r²SCAN predicts that Ti<sub>4</sub>Al<sub>2</sub>CN (P-3m1, #164) has a cell volume V of 107.6 Å³ and a number of atoms in the cell of 8.
r²SCAN gives ReMnRh<sub>2</sub> (P4/mmm, #123) a cell volume V (4 atoms) of 56.08 Å³.